First-principles data

Within DD-RSH-CAM, a hydrogen interstitial (H_i) in ordered In0.5Al0.5N (Pmc21, No. 26) is found to have a transition level ε(+/0) measured from the VBM of 2.86 eV and a transition level ε(+/0) measured down from the CBM of 0.03 eV. ScZrPt6 (P4/mmm) was studied in r2SCAN, where its real part ε_1 of the complex permittivity for 633 nm light equals 17 and its Im(ε) at 633 nm equals 39. A platinum substitutional on palladium (PtPd) in ScPdNiSi3 (scandium palladium nickel silicide) (C2/m, No. 12) (1/8 substitution) was studied in MS-PBEl, where its average DOS within approximately ±0.4 eV of the Fermi level equals 0.356 states/eV per atom. Within MACE-MPA-0 (machine-learned potential), C6 Nb2 Ta1 V1 W2 (Amm2, No. 38) is found to have a compression modulus of 342 GPa. Within r2SCAN+rVV10 with HSE06 band edges, P63/mmc Ti2AlC(0001) on F-43m ZnTe(110) (remark: this method failed a lab check: a barrier's change between two metals on one substrate) is found to have an n-type Schottky barrier height of 0.77 eV and a p-type Schottky barrier height of 1.27 eV. Within r2SCAN+rVV10, C2/m Nb6C5(11-1) on P212121 BaGeO3(001), fit 2 is found to have a d_min (film–substrate) of 2.12 angstrom and an interface dipole (ID) of 2.04 eV. Within r2SCAN, SrGa3Al intermetallic (I4mm, No. 107) is found to have an average atomic basin volume of strontium from Bader analysis of 19.5 Å3, an average atomic basin volume of gallium from Bader analysis of 24.3 Å3 and an average atomic basin volume of aluminum from Bader analysis of 14.1 Å3. Within PET-OMat-S (machine-learned potential), a (110)-oriented surface of MoRu2 intermetallic (C2/m, No. 12) (10.5 Å thick) is found to have an E_surf of 2.8 J/m^2.